When InBAs2 [P3m1, No. 156] is calculated with SOGGA11, the cell volume V (Z = 2) is 162.4 Å³ and the volume per atom is 20.30 Å³.

We ran r2SCAN on KS [P-62m, No. 189] and found that its cell volume V (12 atoms) is 366.2 Å³ and its volume per atom is 30.52 Å³.

We ran r2SCAN+rVV10 on (NO2)AsF6 [C2/m, No. 12] and found that its cell volume V (20 atoms) is 239.6 Å³.

We ran PBEsol on ZrAlC2 [P4/mmm, No. 123] and found that its cell volume V is 45.97 Å³ and its number of formula units Z is 1.

When CdHg2SSe2 [Imm2, No. 44] is calculated with r2SCAN, the cell volume V (Z = 2) is 338.6 Å³.

We ran r2SCAN on Ga3NAs2 [I-4m2, No. 119] and found that its cell volume V is 221.0 Å³ and its number of atoms in the cell is 12.

When Cs2Zn2AsSb [P-6m2, No. 187] is calculated with PET-OMat-S (machine-learned potential), the cell volume V is 210.1 Å³ and the number of formula units Z is 1.

We ran HSE06 on Sr10O(PO4)6 [P3, No. 143] and found that its cell volume V is 604.8 Å³ and its number of atoms in the cell is 41.

We ran r2SCAN on HfTe [I41md, No. 109] and found that its cell volume V (Z = 4) is 187.9 Å³.

When RbBeSnCl5 [C2/c, No. 15] is calculated with r2SCAN+rVV10, the cell volume V (Z = 4) is 913.0 Å³.

When Ti4V4Mn4Fe3Co [I4mm, No. 107] is calculated with SevenNet-0 (machine-learned potential), the cell volume V (Z = 2) is 394.1 Å³.

We ran MACE-MPA-0 (machine-learned potential) on Cs2Pt [P63/mmc, No. 194] and found that its cell volume V is 252.4 Å³ and its number of atoms in the cell is 6.

We ran PBE on CoV2 [Fm-3m] and found that its cell volume V (Z = 4) is 171.9 Å³.

When Fe3Co2 [C2/m, No. 12] is calculated with EAM (force field), the cell volume V is 114.2 Å³ and the number of atoms in the cell is 10.

When CaLa2Co2 [Cmmm] is calculated with r2SCAN, the cell volume V is 290.0 Å³ and the number of formula units Z is 2.

We ran vdW-DF on RhPtAl2 [P4/mmm, No. 123] and found that its cell volume V (4 atoms) is 58.99 Å³.

When Na3PtH3Cl [Pmmm, No. 47] is calculated with r2SCAN, the cell volume V is 121.0 Å³ and the number of formula units Z is 1.

We ran LDA on ZnIn2Te4 [P-42m, No. 111] and found that its cell volume V is 223.5 Å³ and its number of atoms in the cell is 7.

We ran LDA on MgZnNi4O8 [I-4, No. 82] (remark: doubtful) and found that its cell volume V is 265.8 Å³ and its number of formula units Z is 2.

When triclinic Mg2B2O5 is calculated with HSE06, the cell volume V (18 atoms) is 171.4 Å³.

When Ba3MgN [Pm-3m] is calculated with HSE12+SOC, the cell volume V (Z = 1) is 182.3 Å³.

When Pt3Zn [I4/mmm, No. 139] is calculated with optB88-vdW, the cell volume V (Z = 2) is 122.6 Å³ and the volume per atom is 15.33 Å³.

When Y2Pt3Al9 [C2/c, No. 15] is calculated with r2SCAN, the cell volume V (Z = 4) is 942.5 Å³.

We ran vdW-DF2 on Ba2SrBi2 [P-3m1, No. 164] and found that its cell volume V is 242.2 Å³ and its number of formula units Z is 1.